Simulation summary

Formula, Symmetry, Method, Remark, Result
TlCuMnS₂, I-4m2, r2SCAN, -, magnetic moment per formula unit 0.00 μB
Dy₅Al₃O₁₂, Ia-3d, r2SCAN, 4f moments left out, magnetic moment per formula unit 0.00 μB
W₂Ge, P2₁/m, r2SCAN, -, net magnetic moment 0.00 μB/formula unit
Ba₃GaO₅, I4/mcm, r2SCAN, -, magnetic moment per formula unit 1.00 μB
CoAu4, P-1, PBE, -, net moment per formula unit 0.00 μB
Ba₂Ti₂Fe₂As₄O, I4/mmm, r2SCAN, -, net magnetisation 1.25 μB per formula unit
AlAsO₄, Pbcn, r2SCAN, -, net magnetic moment 0.00 μB per formula unit
3R-MoTe₂, -, r2SCAN+D4, -, magnetic moment 0.00 μB per formula unit
TiIn₂, Pbam, r2SCAN, -, net magnetisation 0.00 μB per formula unit
NiAl2Te4, R-3m, r2SCAN+rVV10, -, net moment m per formula unit 0.00 μ_B
Cr3V5O16, P1, r2SCAN+U, -, total magnetic moment 11.00 μB per formula unit
rhombohedral CrCl₃, -, vdW-DF-cx, -, net moment per formula unit 3.0 μB
CuGeAsS, R3m, HSE06, -, net magnetic moment 0.00 μB/formula unit
Sc6MnBi2, P-62m, PBEsol, -, total magnetic moment per formula unit 0.00 μB
Hf₂SnP, P6₃/mmc, r2SCAN+rVV10, -, total magnetic moment 0.00 μB per formula unit
Ba₄CaLaFe₆O₁₆, Pmmm, r2SCAN+U, -, net moment 0.00 μB/formula unit
Hf₂N₂S, P-3m1, r2SCAN+rVV10, -, total magnetic moment 0.00 μB per formula unit
Li₆CuH₈, Fm-3m, r2SCAN, -, magnetic moment per formula unit 0.00 μB
CsTlSn₂O₃, P2₁3, r2SCAN, -, total magnetic moment 0.00 μB/formula unit
YMo5, C2/m, r2SCAN, the magnetic order is undecided, magnetic moment 0.05 μB per formula unit
Mg₂Mn₂S₃Se, R3m, LDA+U, not the ground state, magnetic moment 10.0 μB/formula unit
PbCdOCl₂, P2₁/m, r2SCAN, -, net moment 0.00 μB/formula unit
LaMo₅O₈, P2₁/c, PBEsol, the magnetic order is undecided, total magnetic moment 0.00 μB/formula unit
BaRuV₂O₈, P-3m1, PBEsol, another spin order may be lower, magnetic moment 1.99 μB/formula unit
β-FeMoO4, C2/m, r2SCAN+U, -, magnetic moment 0.00 μB per formula unit
alpha-CsCl, Pm-3m, r2SCAN+rVV10, -, net magnetic moment 0.00 μB/formula unit
Rb₂O₃(ClO₄), P2₁/m, r2SCAN, the magnetic order is undecided, net magnetic moment 0.00 μB per formula unit
Mg3ZrN, P3m1, r2SCAN+rVV10, -, magnetic moment 0.00 μB/formula unit
NaBiSn₂Te₄, P2/m, r2SCAN+rVV10, -, net moment m per formula unit 0.00 μ_B
perovskite KCuF₃, I4/mcm, r2SCAN+rVV10, in its own antiferromagnetic order, magnetic moment 0.00 μB per formula unit
Ag₂TiInO₄, C2/m, LDA, not the ground state, magnetic moment per formula unit 0.00 μB
BaLaCuTiO₆, Pmma, r2SCAN, -, net moment per formula unit 0.00 μB